First-principles data

According to PBE+D3(BJ), TaW3S7Te (space group Cm, #8) has a cell volume V of 445.7 Å³ and a number of atoms in the cell of 24.
At the PET-OMat-S (machine-learned potential) level, YTi6Sn4 (space group R-3m, #166) shows a unit-cell volume (hexagonal axes) of 660.9 Å³, a number of atoms in the cell of 33 and a volume per atom of 20.03 Å³.
According to DFT (r2SCAN), La2Pd6BSb (space group R-3m, #166) has a volume of the conventional unit cell (hexagonal axes, 30 atoms) of 583.8 Å³ and a volume per atom of 19.46 Å³.
At the r²SCAN+rVV10 level, MgZrTe3 (space group C2/m) shows a unit cell volume of 642.8 Å³, a number of atoms in the cell of 20 and a volume per atom of 32.14 Å³.
According to r²SCAN+U, SrNpO3 (space group Imma) has a unit cell volume of 322.2 Å³ and a number of atoms in the cell of 20.
At the r²SCAN+U+rVV10 level, Ba8Ti6O19(O2) (space group Pm) shows a volume of the unit cell of 485.1 Å³ and a number of atoms in the cell of 35.
At the DFT (r2SCAN) level, CaAlO(BO3) (space group Ccc2, #37) shows a volume of the unit cell (56 atoms) of 723.5 Å³.
At the DFT (r2SCAN) level, RuPt (space group I4_1/amd, #141) shows a conventional cell volume (Z = 4) of 114.7 Å³.
According to MACE-MPA-0 (machine-learned potential), K6AsBi (space group P-6m2) has a unit cell volume of 334.6 Å³ and a number of formula units Z of 1.
At the DFT (PBEsol) level, La2Ir (space group Pnnm, #58) shows a conventional cell volume (6 atoms) of 192.6 Å³.
According to DFT (PBEsol), Sc8C2N3 (space group C2/m, #12) has a conventional cell volume (Z = 2) of 382.3 Å³.
According to r²SCAN+U+rVV10, Bi3FeO7 (space group P21) has a cell volume V of 302.1 Å³ and a number of atoms in the cell of 22.
At the AM05 level, HfSiC2 (space group R3m, #160) shows a conventional cell volume (hexagonal axes, Z = 3) of 155.2 Å³ and a volume per atom of 12.93 Å³.
At the r²SCAN+rVV10 level, Nb4N5 (space group I4/m, #87) shows a volume of the unit cell of 201.6 Å³ and a number of atoms in the cell of 18.
At the HSEsol level, NiPtF6 (space group R-3, #148) shows a unit cell volume (hexagonal axes) of 286.1 Å³, a number of formula units Z of 3 and a volume per atom of 11.92 Å³.
According to vdW-DF3-opt2, D023 ZrAl3 (space group I4/mmm) has a unit cell volume of 276.2 Å³ and a number of formula units Z of 4.
According to DFT (LDA), Mg3ZnO4 (space group Pmmm) has a conventional cell volume of 72.80 Å³ and a number of formula units Z of 1.
At the MACE-MPA-0 (machine-learned potential) level, CeY3Ag2 (space group P4/mmm, #123) shows a unit cell volume of 160.2 Å³ and a number of formula units Z of 1.
At the r²SCAN+D4 level, Ba3In2As2P2 (space group C2, #5) shows a cell volume (Z = 4) of 1123 Å³ and a volume per atom of 31.20 Å³.
At the DFT (r2SCAN) level, BaCu3SbO5 (space group P2/m, #10) shows a volume of the unit cell of 298.0 Å³, a number of atoms in the cell of 20 and a volume per atom of 14.90 Å³.
According to DFT (r2SCAN), α-Sn (space group Fd-3m) has a unit-cell volume (8 atoms) of 282.9 Å³.
According to AM05, Pb2NbSnO6 (space group P4/mmm) has a unit-cell volume of 136.0 Å³ and a number of atoms in the cell of 10.
According to PET-OMAD-S (machine-learned potential), Pt3Cd3Ge2 (space group Pmm2) (remark: doubtful: it relaxed to a cell whose proportions differ from the given one's by over 8%) has a unit-cell volume of 147.4 Å³ and a number of atoms in the cell of 8.
At the r²SCAN+rVV10 level, Tl6WO12 (space group R-3) shows a volume of the unit cell (hexagonal axes, 57 atoms) of 767.8 Å³ and a volume per atom of 13.47 Å³.
According to r²SCAN+U+rVV10, FeO(ClO4) (space group C2/c, #15) has a unit cell volume (28 atoms) of 360.4 Å³.
At the DFT (r2SCAN) level, CaCu2O2 (space group I41/amd) shows a unit cell volume (20 atoms) of 262.2 Å³.
At the DFT (LDA) level, Ge2Sb2Se5 (space group Cm, #8) shows a cell volume of 442.5 Å³, a number of formula units Z of 2 and a volume per atom of 24.59 Å³.
According to EAM (force field), TiPtAg2 (space group P21/m) has a unit cell volume (8 atoms) of 132.9 Å³.
According to DFT (PBE), CaPb2PSb (space group P3m1, #156) has a conventional cell volume (5 atoms) of 159.5 Å³.
According to DFT (r2SCAN), A-type Lu2O3 has a cell volume V (Z = 1) of 63.95 Å³.
At the DFT (PBEsol) level, Na2ScSbS4 (space group P2/m) shows a unit-cell volume (Z = 1) of 168.4 Å³ and a volume per atom of 21.05 Å³.
According to PET-OMAD-S (machine-learned potential), RhB (space group I4_1md, #109) has a volume of the unit cell of 80.57 Å³, a number of formula units Z of 4 and a volume per atom of 10.07 Å³.